DFT results

Na2CdCoO4 (space group I-4, No. 82) by r2SCAN+U -> distance to the next valence band of its spin 0.00 eV